monoclinic zirconia (P21/c), Al_Zr-Ga_Zr associate by DFT-HSE06 (remark: shallow levels aren't counted) -> lowest stable charge -2 e